Calculated properties

r2SCAN with HSE06 band edges predicts that Ag vacancy in Ag2CdSiSe2S2 (C2) (in the growth that favours it most) has a charge-state 0 formation energy (E_F at the VB maximum) of 0.78 eV and a charge-state -1 formation energy (E_F at the VB maximum) of 0.93 eV.